cubic Al12Fe in Im-3, cubic by r2SCAN with spin–orbit coupling => Fe orbital moment for magnetization along the a axis 0.026 Bohr magnetons
rhombohedral CrHgBr3 in R-3, rhombohedral by r2SCAN with spin–orbit coupling => mL(Cr) with spins along the c direction 0.015 Bohr magnetons, mL(Br) with spins along the c direction 0.004 Bohr magnetons, Cr orbital moment for magnetization along the a axis 0.013 Bohr magnetons, Br orbital moment for magnetization along the a axis 0.004 Bohr magnetons
rhombohedral CrMn4Se8 in R-3m, rhombohedral by r2SCAN with spin–orbit coupling => mL(Cr) with spins along the c direction -0.010 Bohr magnetons
V4CrPt5 in P4/mmm by r2SCAN with spin–orbit coupling => Cr orbital moment for magnetization along the a axis 0.026 Bohr magnetons
hexagonal In3CrLa3Ge2 in P-62m, hexagonal by r2SCAN with spin–orbit coupling => La orbital moment for magnetization along the a axis 0.001 Bohr magnetons, Cr orbital moment for magnetization along the a axis -0.033 Bohr magnetons
hexagonal RuCo3Sc2 in P63/mmc, hexagonal by r2SCAN with spin–orbit coupling => mL(Co) with spins along the c direction 0.090 Bohr magnetons, Co orbital moment for magnetization along the a axis 0.087 Bohr magnetons, Ru orbital moment for magnetization along the a axis 0.032 Bohr magnetons
cubic AuV6Sb in Pm-3, cubic by r2SCAN with spin–orbit coupling => μ_orb of V (spins ∥ [111]) -0.014 Bohr magnetons, μ_orb of V (spins ∥ [2 −1 −1]) -0.018 Bohr magnetons
cubic V2NiS4 in Fd-3m, cubic by r2SCAN with spin–orbit coupling => Ni orbital moment for magnetization along the a axis 0.080 Bohr magnetons, V orbital moment for magnetization along the a axis -0.032 Bohr magnetons
tetragonal NiMn2CrN in P-4m2, tetragonal by r2SCAN with spin–orbit coupling => mL(Ni) with spins along the c direction 0.007 Bohr magnetons, Ni orbital moment for magnetization along the a axis 0.003 Bohr magnetons
tetragonal V2CsOS2 in P4/mmm, tetragonal by r2SCAN with spin–orbit coupling => mL(V) with spins along the c direction -0.015 Bohr magnetons, V orbital moment for magnetization along the a axis -0.028 Bohr magnetons
cubic GaIrFeV in F-43m, cubic by r2SCAN with spin–orbit coupling => Ir orbital moment for magnetization along the a axis 0.005 Bohr magnetons
Ti6Mn5Au in Immm by r2SCAN with spin–orbit coupling => mL(Au) with spins along the c direction 0.027 Bohr magnetons, Au orbital moment for magnetization along the a axis 0.027 Bohr magnetons
hexagonal caesium copper trichloride in P6122, hexagonal by r2SCAN with spin–orbit coupling => mL(Cu) with spins along the c direction 0.037 Bohr magnetons, Cu orbital moment for magnetization along the a axis 0.043 Bohr magnetons
orthorhombic Fe2KS3 in Cmcm, orthorhombic by r2SCAN with spin–orbit coupling => m_orb(Fe) for M ∥ [0.02 1 0] 0.032 Bohr magnetons, mL(Fe) with spins along the c direction 0.038 Bohr magnetons
trigonal Cr2MnBaO8 in P-3m1, trigonal by r2SCAN with spin–orbit coupling => mL(Mn) with spins along the c direction -0.002 Bohr magnetons, mL(Cr) with spins along the c direction -0.002 Bohr magnetons, Mn orbital moment for magnetization along the a axis -0.003 Bohr magnetons, Cr orbital moment for magnetization along the a axis -0.001 Bohr magnetons
tetragonal InCo2Ti3 in P4/mmm, tetragonal by r2SCAN with spin–orbit coupling => mL(Co) with spins along the c direction 0.038 Bohr magnetons, Co orbital moment for magnetization along the a axis 0.037 Bohr magnetons
monoclinic CrNa2H2F8 in C2/m, monoclinic by r2SCAN with spin–orbit coupling => orbital moment μL of Cr for b-axis magnetisation -0.045 Bohr magnetons
orthorhombic Pd3Ni2Ti in Cmmm, orthorhombic by r2SCAN with spin–orbit coupling => Ti orbital moment for magnetization along the a axis -0.003 Bohr magnetons
monoclinic TiLiI4 in P2/m, monoclinic by r2SCAN with spin–orbit coupling => m_orb(Ti) for M ∥ [1 0 0.63] 0.034 Bohr magnetons, m_orb(Ti) for M ∥ [−0.56 0 1] -0.046 Bohr magnetons
orthorhombic GaCo2Sr2C in Immm, orthorhombic by r2SCAN with spin–orbit coupling => mL(Co) with spins along the c direction 0.059 Bohr magnetons
TaNiIrAl in F-43m by r2SCAN with spin–orbit coupling => Ta orbital moment for magnetization along the a axis -0.013 Bohr magnetons, Ni orbital moment for magnetization along the a axis 0.051 Bohr magnetons, Ir orbital moment for magnetization along the a axis 0.006 Bohr magnetons
tetragonal FeTaGe in P4/nmm, tetragonal by r2SCAN with spin–orbit coupling => mL(Fe) with spins along the c direction 0.072 Bohr magnetons, mL(Ge) with spins along the c direction 0.007 Bohr magnetons, Fe orbital moment for magnetization along the a axis 0.118 Bohr magnetons
CoNi15Zn4 in P4/mmm by r2SCAN with spin–orbit coupling => mL(Co) with spins along the c direction 0.074 Bohr magnetons, Co orbital moment for magnetization along the a axis 0.070 Bohr magnetons
tetragonal NiFeAs in P4/nmm, tetragonal by r2SCAN with spin–orbit coupling => mL(Ni) with spins along the c direction 0.001 Bohr magnetons, Ni orbital moment for magnetization along the a axis 0.007 Bohr magnetons
WFe2Pt in P4/mmm by r2SCAN with spin–orbit coupling => mL(Fe) with spins along the c direction 0.083 Bohr magnetons, Fe orbital moment for magnetization along the a axis 0.071 Bohr magnetons
cubic GaFeRu2 in Fm-3m, cubic by r2SCAN with spin–orbit coupling => μ_orb of Ru (spins ∥ [1 1 −1]) -0.012 Bohr magnetons, μ_orb of Fe (spins ∥ [1 −1 0]) 0.053 Bohr magnetons
RhPt2Au in R-3m by r2SCAN with spin–orbit coupling => mL(Au) with spins along the c direction 0.009 Bohr magnetons
trigonal VMgBaF6 in P-31c, trigonal by r2SCAN with spin–orbit coupling => mL(V) with spins along the c direction -0.027 Bohr magnetons, μ_orb of V (spins ∥ [1 −1 0]) -0.026 Bohr magnetons
cubic RuV2Ti in F-43m, cubic by r2SCAN with spin–orbit coupling => Ti orbital moment for magnetization along the a axis -0.004 Bohr magnetons, Ru orbital moment for magnetization along the a axis 0.004 Bohr magnetons
Co2Pt2GeSi in P4mm by r2SCAN with spin–orbit coupling => mL(Ge) with spins along the c direction 0.001 Bohr magnetons, Co orbital moment for magnetization along the a axis 0.047 Bohr magnetons
orthorhombic Au2Pd3Mn in Cmmm, orthorhombic by r2SCAN with spin–orbit coupling => Au orbital moment for magnetization along the a axis 0.015 Bohr magnetons
rhombohedral InVTi6 in R-3m, rhombohedral by r2SCAN with spin–orbit coupling => mL(V) with spins along the c direction -0.023 Bohr magnetons, mL(In) with spins along the c direction -0.003 Bohr magnetons, V orbital moment for magnetization along the a axis -0.022 Bohr magnetons, In orbital moment for magnetization along the a axis -0.003 Bohr magnetons